Calculated properties

Formula & Space group & Method & V/N [Å3/atom] \\
\hline
Mo$_2$FeCoPt$_4$ & P4/mmm, No. 123 & r2SCAN & 14.4 \\
Ca$_3$PbI$_8$ & R$\bar{3}$m, No. 166 & r2SCAN+rVV10 & 41.1 \\